Ac2MgSnS6 (P2_1/c, monoclinic)
functional: r2SCAN
electrons per atom (filled shells, Ac 6d): 1.7
electrons per atom (filled shells, Ac 5f): 0.5
band centre from the valence band top (filled shells, Ac 5f): -3.07 eV
electrons per atom (filled shells, Sn 5s): 1.1
band centre from the valence band top (filled shells, Sn 5s): -7.86 eV
electrons per atom (filled shells, Sn 5p): 1.9

W3Se4S2 (P-6m2, hexagonal), v_S, at the chemical potential limit most favorable to the defect
functional: r2SCAN+rVV10 with HSE06 band edges
remark: further charges may be stable; The perfect crystal gains by a distortion that a defect or a carrier set off in another calculation, so it is probably unstable at 0 K, and these numbers are for the undistorted form
formation energy with Fermi level in mid gap: 2.34 eV

TiFeRuSi (F-43m, cubic), Sb_Si, at the chemical potential limit most favorable to the defect
functional: r2SCAN with HSE06 band edges
formation energy with Fermi level at valence band top (charge +1): 0.77 eV
formation energy with Fermi level at valence band top (charge 0): 2.14 eV

YAuGa (Imm2, orthorhombic)
functional: r2SCAN
absorption of a small sphere in water (400 to 700 nm): 19 μm²/μm³
absorption of a small sphere in water (700 to 1350 nm): 5.3 μm²/μm³

MgAl2SnP4 (I-4, tetragonal)
functional: r2SCAN
formation energy: -0.57 eV/atom

Fd-3m CoAl2O4(100) on Pm-3m SrTiO3(100)
functional: r2SCAN+rVV10
work of separation: 2.31 J/m²
shortest distance across: 1.87 Å
interface dipole: 1.37 eV

La4O4ICl3 (P4mm, tetragonal)
functional: r2SCAN+rVV10
formation energy: -3.45 eV/atom

CeMg2Cu9 (P6_3/mmc, hexagonal)
functional: r2SCAN
volume: 14.5 Å³/atom

crystalline IrMo/amorphous Al2O3 interface, with 2 O/nm² at the interface
functional: r2SCAN
remark: a learned potential made the glass
work function of the parted electrode: 5.201 eV
unrelaxed work of separation: 2.240 J/m²

YbBi2 (Cmcm, orthorhombic)
functional: r2SCAN+rVV10
interband ε2 (0.5 eV): 102
interband ε2 (0.75 eV): 62
interband ε2 (1 eV): 39
interband ε2 (1.25 eV): 33
interband ε2 (1.5 eV): 23
interband ε2 (2 eV): 18

Ba5SrCa5 (P-6m2)
functional: r2SCAN
log moment slope with log volume: -0.04
hydrostatic bulk modulus: 10.9 GPa

LiNb2O5 (Cmcm)
functional: r2SCAN
colour CIELAB (L*): 43
colour CIELAB (a*): 40
colour CIELAB (b*): 18
colour CIELAB (C*): 44

HfZnGe2 (P4/nmm, tetragonal), (112) surface plane
functional: r2SCAN
remark: on (112), with the saddle 0.16 eV below the gas
barrier to splitting gaseous NH3 in r2SCAN: 0.00 eV

Al3N2P (I-4m2), on the lattice of Ga3N2P
functional: HSE06
lowest optical phonon at the zone centre (negative if imaginary): 189.0 cm⁻¹

rock-salt KH (100) covered by pyrite-type PdSb2 (100)
functional: r2SCAN+rVV10
shortest distance across: 3.50 Å
interface dipole: 1.15 eV

Ce3CuSnS7 (P6_3, hexagonal)
functional: r2SCAN
magnetic moment: 0.25 μB/atom